When S_i in spinel zinc thioaluminate is calculated with r²SCAN with HSE06 band edges, the (2+/3+) charge transition level above the VBM is 0.01 eV, the (2+/3+) charge transition level below the CBM is 3.42 eV, the (+/2+) charge transition level above the VBM is 0.21 eV, the (+/2+) charge transition level below the CBM is 3.22 eV, the (0/+) charge transition level above the VBM is 0.99 eV and the (0/+) charge transition level below the CBM is 2.44 eV.

When the (100) surface of intermetallic BaCaSn3 in Cmce, no. 64 (terminated by a half-occupied layer of Sn, with Ba2Sn4 beneath) is calculated with r2SCAN meta-GGA, the E_vac − EF is 3.68 eV.

We ran r2SCAN meta-GGA on Hf3ZrO (hafnium zirconium oxide) in Cm, no. 8 and found that its unscreened plasma frequency is 2.38 eV, its vF,rms is 2.76 ×10⁵ m/s, its resistivity–mean free path product (ρλ) is 25.5 ×10⁻¹⁶ Ω m², its min. plasma freq. is 1.85 eV, its maximum plasma energy ħω_p is 2.78 eV and its resistivity–mean free path product along the best axis is 19.2 ×10⁻¹⁶ Ω m².

We ran r2SCAN meta-GGA on intermetallic Ta5Ni in C2/m, no. 12 and found that its shear elastic modulus is 64.6 GPa, its modulus of elasticity in tension is 176 GPa, its Poisson's ratio ν is 0.36, its mass density is 15.8 g/cm3, its bulk modulus of elasticity is 206 GPa and its Ranganathan–Ostoja-Starzewski anisotropy index is 0.35.

We ran r²SCAN+rVV10 on cubic BN(110) covered by hexagonal WSe2(0001) and found that its work of separation per unit area is 0.341 J/m2, its shortest nearest-neighbor distance across the interface is 3.27 angstrom and its interface dipole potential is 0.0914 eV.

When amorphous Hf27.9Ba4.2Al3.2O64.7 is calculated with r²SCAN+rVV10 (remark: a learned potential made the glass), the harmonic specific heat at 100 K is 0.125 J g⁻¹ K⁻¹, the harmonic specific heat at 150 K is 0.182 J g⁻¹ K⁻¹, the harmonic specific heat at 200 K is 0.226 J g⁻¹ K⁻¹, the harmonic specific heat at 250 K is 0.260 J g⁻¹ K⁻¹, the harmonic specific heat at 300 K is 0.285 J g⁻¹ K⁻¹ and the harmonic specific heat at 400 K is 0.317 J g⁻¹ K⁻¹.

When La6Au2C in P21/c is calculated with r2SCAN meta-GGA, the mass density is 7.56 g/cm3, the energy relative to the most stable decomposition products is 1 meV per atom, the cohesive energy per atom is 4.71 eV/atom and the electronic DOS g(EF) is 0.88 per eV per atom.

When Mg4TeO3 in P63mc, no. 186 is calculated with DFT (PBEsol), the total (electronic + ionic) dielectric constant is 12.3.

When tetragonal AgAuF4(100) covered by orthorhombic SrBi2Ta2O9(100) is calculated with r²SCAN+rVV10, the work of separation per unit area is 1.11 J/m2, the shortest nearest-neighbor distance across the interface is 2.36 angstrom and the interface dipole potential is 0.20 eV.

We ran r²SCAN+rVV10 on Cs2Rb3InCl6 (cesium rubidium indium chloride) in C2/m, no. 12 and found that its n(In 5p) per atom summed over filled states is 0.7, its n(Cl 3p) per atom summed over filled states is 5.7 and its occupied Cl 3p band centre relative to the VBM is -1.70 eV.

We ran r²SCAN+rVV10 on BSeCl in P63mc, no. 186 (temperature: 300, grain: 20) and found that its largest principal value of the r2SCAN BTE lattice thermal conductivity tensor at 300 K is 26.00 W/(m·K), its Tr(κL)/3 of the isotopically pure material at 300 K (BTE, r2SCAN functional) is 19.31 W/(m·K), its r2SCAN BTE 4ph share of heat-carrying phonon scattering at T = 300 K is 7.1 %, its r2SCAN BTE mean free path Λ50 at 50% thermal conductivity accumulation at 300 K is 39.6 nm, its κ_lat along the a axis at 300 K from the phonon Boltzmann equation in r2SCAN is 26.00 W/(m·K) and its r2SCAN lattice thermal conductivity κL in the b direction at 300 K from the phonon Boltzmann equation is 26.00 W/(m·K).

When Sr15Pd5O24 (strontium palladium oxide) in R32, no. 155 is calculated with r2SCAN meta-GGA, the n(Pd 4d) per atom summed over filled states is 8.1, the occupied Pd 4d band centre relative to the VBM is -3.56 eV, the n(O 2p) per atom summed over filled states is 5.2 and the occupied O 2p band centre relative to the VBM is -2.22 eV.